DFT results

| Compound | Symmetry | System | Theory | Remark | Largest spin moment on one atom [μB] |
|---|---|---|---|---|---|
| monoclinic TiCsTe2(001) surface | C2/c | 8.8 Å thick | DFT (PBEsol) | - | 0.853 |
| Np2Se5 | P42/nmc | - | rVV10 | doubtful: the k-mesh, or the interpolation on it, may be too coarse | 3.191 |
| Y2Sc5InN8 | C2/m | neutral Sc vacancy (site 3 of 3), 32-atom cell | DFT (PBEsol) | - | 0.352 |
| cubic VBaO3 | Pm-3m | ε_[111] = -1.5%, uniaxial | DFT-LDA | doubtful | 0.000 |